Simulation summary

Within MACE-MPA-0 (machine-learned potential), MgGeN$_{2}$ in P3m1, no. 156 is found to have a cell volume V of 49.99 Å³ and a number of atoms in the cell of 4. WMoSSe$_{3}$ in P3m1, no. 156 was studied in GFN1-xTB (tight binding), where its unit cell volume equals 112.6 Å³ and its number of formula units Z equals 1. Within DFT (r2SCAN), Tl4H3F in I4/mmm is found to have a unit-cell volume of 319.7 Å³ and a number of atoms in the cell of 16. VFe2Zn3 in P4/mmm was studied in DFT (PBEsol), where its unit cell volume equals 74.16 Å³, its number of atoms in the cell equals 6 and its volume per atom equals 12.36 Å³. Within PBE0, ordered Rb$_{0.5}$Li$_{0.5}$AlSe$_{2}$ in Cc, no. 9 is found to have a unit cell volume of 881.9 Å³ and a number of atoms in the cell of 32. Cl$_{2}$O$_{3}$ in P2$_{1}$, no. 4 was studied in r2SCAN+D4, where its unit cell volume equals 182.3 Å³ and its number of atoms in the cell equals 10. Within DFT (r2SCAN), Fr$_{2}$Rb$_{3}$AtO$_{6}$ in C2/m, no. 12 is found to have a cell volume V of 531.6 Å³, a number of atoms in the cell of 24 and a volume per atom of 22.15 Å³. Mo2S3Se in P21/m was studied in PET-OMat-S+D3(BJ) (machine-learned potential), where its volume of the unit cell equals 216.9 Å³, its number of formula units Z equals 2 and its volume per atom equals 18.07 Å³.